Simulation summary

glassy Fe–Ni–Mo–Si–B (68 at.% Fe, 12 at.% Ni, 2 at.% Mo, 2 at.% Si and 16 at.% B); DFT-r2SCAN (remark: a learned potential made the glass); phonon entropy S$_{ph}$ (T = 300 K): 3.13 k_B per atom; phonon zero-point energy: 46.3 meV atom⁻¹
aluminum silicon zirconium oxide glass (Si/(Al+Si+Zr) = 0.12, Zr/(Al+Si+Zr) = 0.12); r²SCAN+rVV10 (remark: a learned potential made the glass); phonon entropy S$_{ph}$ (T = 300 K): 1.66 k_B per atom; phonon zero-point energy: 90.1 meV atom⁻¹
tin gallium zinc oxide glass (Ga/(Sn+Ga+Zn) = 0.32, Zn/(Sn+Ga+Zn) = 0.05); r²SCAN+rVV10 (remark: a learned potential made the glass); phonon entropy S$_{ph}$ (T = 300 K): 2.32 k_B per atom; phonon zero-point energy: 69.3 meV atom⁻¹
SiBON glass (39.2 at.% Si, 2.5 at.% B, 10.5 at.% O and 47.8 at.% N); r²SCAN+rVV10 (remark: a learned potential made the glass); phonon entropy S$_{ph}$ (T = 300 K): 1.21 k_B per atom; phonon zero-point energy: 112 meV atom⁻¹
aluminum lanthanum hafnium oxide glass (La/(Al+La+Hf) = 0.32, Hf/(Al+La+Hf) = 0.23); r²SCAN+rVV10 (remark: a learned potential made the glass); phonon entropy S$_{ph}$ (T = 300 K): 2.36 k_B per atom; phonon zero-point energy: 72.0 meV atom⁻¹
Ge–Te–Se glass (7 at.% Ge, 31 at.% Te and 62 at.% Se); r²SCAN+rVV10 (remark: a learned potential made the glass); phonon entropy S$_{ph}$ (T = 300 K): 5.53 k_B per atom; phonon zero-point energy: 22.3 meV atom⁻¹
Ge–Te–Se glass (12 at.% Ge, 38 at.% Te and 50 at.% Se); r²SCAN+rVV10 (remark: a learned potential made the glass); phonon entropy S$_{ph}$ (T = 300 K): 5.50 k_B per atom; phonon zero-point energy: 22.5 meV atom⁻¹
amorphous Ta88La12 oxide; r²SCAN+rVV10 (remark: a learned potential made the glass); phonon entropy S$_{ph}$ (T = 300 K): 2.54 k_B per atom; phonon zero-point energy: 69.8 meV atom⁻¹
amorphous Ta86Nb14 oxide; r²SCAN+rVV10 (remark: a learned potential made the glass); phonon entropy S$_{ph}$ (T = 300 K): 2.44 k_B per atom; phonon zero-point energy: 71.5 meV atom⁻¹
amorphous Hf69Lu24Zr7 oxide; r²SCAN+rVV10 (remark: a learned potential made the glass); phonon entropy S$_{ph}$ (T = 300 K): 2.55 k_B per atom; phonon zero-point energy: 65.3 meV atom⁻¹
amorphous Hf90Ba10 oxide; r²SCAN+rVV10 (remark: a learned potential made the glass); phonon entropy S$_{ph}$ (T = 300 K): 2.59 k_B per atom; phonon zero-point energy: 65.2 meV atom⁻¹
amorphous Si66Na34 oxide; r²SCAN+rVV10 (remark: a learned potential made the glass); phonon entropy S$_{ph}$ (T = 300 K): 2.08 k_B per atom; phonon zero-point energy: 91.9 meV atom⁻¹